Computed values

Q: What does r2SCAN+rVV10 give for MgCu<sub>2</sub>SiTeSe<sub>3</sub> in Cm?
A: The calculated density is 4.91 g/cm3, the energy above the lowest-energy combination of other phases is 56 meV/atom and the cohesion energy is 3.72 eV atom⁻¹.

Q: What does r²SCAN give for melt-quenched amorphous Ca<sub>52</sub>Zr<sub>21</sub>Pd<sub>18</sub>Ti<sub>9</sub> (remark: a learned potential made the glass)?
A: The mass density (ρ) is 3.509 g/cm3, the average CN is 11.9, the mean nearest-neighbour bond distance is 3.439 Å and the formation energy per atom (E<sub>form</sub>) is -0.128 eV atom⁻¹.

Experimentally, P4O6 (P21/m) has a density of 2.136 g/cm³ (monoclinic, 293 K) and a cohesive energy of 4393.7 kJ/mol (enthalpy of atomisation at 298 K).
Q: What does r2SCAN+rVV10 give for P<sub>4</sub>O<sub>6</sub> in P2<sub>1</sub>/m?
A: The calculated density is 2.46 g/cm3, the energy above the lowest-energy combination of other phases is 183 meV/atom and the cohesion energy is 4.75 eV atom⁻¹.

Q: What does r²SCAN give for SrMg5O6 in C2/m?
A: The calculated density is 3.94 g/cm3, the energy above the lowest-energy combination of other phases is 160 meV/atom and the cohesion energy is 5.10 eV atom⁻¹.

Q: What does HSE06+D3 give for GaAl<sub>3</sub>In<sub>2</sub>Se<sub>6</sub> in Cm?
A: The calculated density is 4.365 g/cm3, the average nearest-neighbour interatomic distance is 2.465 Å, the a-axis length is 17.29 Å, the lattice parameter b is 3.830 Å, the lattice parameter c is 10.28 Å and the conventional unit-cell parameter β is 107.4 degrees.

Q: What does r²SCAN give for RuYKH<sub>6</sub> in F-43m?
A: The calculated density is 4.04 g/cm3, the energy above the lowest-energy combination of other phases is -2 meV/atom and the cohesion energy is 3.30 eV atom⁻¹.

Q: What does r²SCAN give for ZnCd<sub>6</sub>Se<sub>7</sub> in R3m?
A: The calculated density is 5.486 g/cm3, the average nearest-neighbour interatomic distance is 2.610 Å, the a-axis length is 4.285 Å, the lattice parameter c is 73.84 Å and the average Se-site bond length (4 nearest neighbors) is 2.629 Å.

Q: What does r2SCAN+rVV10 give for glassy B<sub>0.38</sub>Y<sub>0.34</sub>Si<sub>0.28</sub>O<sub>0.786</sub>N<sub>0.569</sub> (remark: a learned potential made the glass)?
A: The mass density (ρ) is 3.703 g/cm3, the Young's modulus (Y) is 109.271 GPa, the average number of nearest neighbors per cation is 4.478, the mean nearest-neighbour bond distance is 1.957 Å and the formation energy per atom (E<sub>form</sub>) is -2.372 eV atom⁻¹.

Task: estimate the r2SCAN+rVV10 result for PbCaTe<sub>2</sub> in I4<sub>1</sub>/amd.
Answer: calculated density 6.27 g/cm3, energy above the lowest-energy combination of other phases 13 meV/atom and cohesion energy 3.78 eV atom⁻¹

Task: estimate the r²SCAN result for Ga<sub>3</sub>AuO<sub>6</sub> in P2<sub>1</sub>/c.
Answer: calculated density 7.63 g/cm3, energy above the lowest-energy combination of other phases 29 meV/atom and cohesion energy 4.47 eV atom⁻¹

Q: What does r²SCAN give for Pr<sub>2</sub>Ca<sub>13</sub> in P-1?
A: The calculated density is 2.10 g/cm3, the energy above the lowest-energy combination of other phases is 30 meV/atom and the DOS at the Fermi level is 0.90 per eV per atom.

In the lab, La5B4N9 (orthorhombic) shows a density of 6 g/cm³ (single crystal, X-ray density).
Q: What does r²SCAN give for La<sub>5</sub>B<sub>4</sub>N<sub>9</sub> in Pbcm?
A: The calculated density is 6.01 g/cm3, the energy above the lowest-energy combination of other phases is 3 meV/atom and the cohesion energy is 6.43 eV atom⁻¹.